Compound  Space group  Case  Method  Remark  Result
Pt3In2Ge  Cmcm  -  DFT (r2SCAN)  -  reflectivity (450 nm) 51 %; reflectivity (550 nm) 55 %; reflectivity (633 nm) 59 %; reflectivity (650 nm) 59 %
C3H3O3N3  C2/c  -  r2SCAN+rVV10 shifted to the HSE06 gap  -  photon energy at which the direct absorption coefficient reaches 1 μm⁻¹ 6.66 eV; calculated E_onset − E_g 0.11 eV; photon energy at which the direct absorption coefficient reaches 10 μm⁻¹ 6.92 eV; direct optical absorption coefficient α at λ = 589 nm 0.00 per μm; theoretical maximum power conversion efficiency of a 0.5 μm thick solar cell from direct absorption 0.0 %
YSc3O6  P21/m  chlorine substituting for oxygen, 2e site at (0.12, 0.25, 0.96), most favorable growth conditions for the defect  r2SCAN with HSE06 band edges  further charges may be stable  energy of formation for net charge +1 with the electron chemical potential at the VBM -1.61 eV; energy of formation for net charge 0 with the electron chemical potential at the VBM 2.63 eV
Ba2Cu3GaSn4  P-4m2  -  DFT (r2SCAN)  -  CIE L* 76; a* -1; b* value 1; metric chroma C*_ab 1
Ba3Se2S  Immm  CB electrons  HSE06 + spin-orbit coupling  -  max. power factor/τ (T = 300 K) 10 ×10¹⁰ W/(m K² s); max. power factor/τ (T = 600 K) 27 ×10¹⁰ W/(m K² s); max. power factor/τ (T = 900 K) 49 ×10¹⁰ W/(m K² s)
Au5AgSb  P4/mmm  -1.5% (100) biaxial strain  rSCAN  -  mean density of states in a window of roughly ±0.2 eV centred on E_F 0.375 states/eV per atom
Sr2ScPd7P3  I-4m2  -  DFT (r2SCAN)  -  total e–ph coupling constant 0.30; share of the total EPC constant due to the three lowest-frequency phonon branches 18 %; superconducting transition temperature 0.00 K; superconducting Tc from anisotropic theory 0.00 K; electronic heat capacity coefficient renormalised by electron-phonon coupling 14 mJ/(K² mol of formula units); D(E_F) including both spins 0.35 per eV per atom
Y3Ag2Al7  R-3m  -  DFT (r2SCAN)  -  transition temperature T_c calculated with μ* set to 0.10 0.00 K; transition temperature T_c calculated with μ* set to 0.16 0.00 K